Calculated properties

As₂Ba₂Cd₂O (P6₃/mmc) by r2SCAN+rVV10 shifted to the HSE06 gap → calculated offset of the absorption onset above the band gap 0.04 eV, optical absorption edge at 10 μm⁻¹ (direct transitions only) 2.22 eV, coefficient of direct absorption for 589 nm light 8.5 per μm, limiting efficiency of a 0.5-micrometre-thick solar cell based on the direct absorption spectrum 29.8 %